Computed values

La3CuGeSe7 [P63] was studied in r2SCAN+rVV10 and r2SCAN, where its maximum TSM electromechanical coupling k² equals 5.1 %, its thin-film piezo coefficient e31f (max.) equals 0.72 C/m² and its maximum piezoelectric energy-harvesting figure of merit (FOM) equals 3.4 GPa.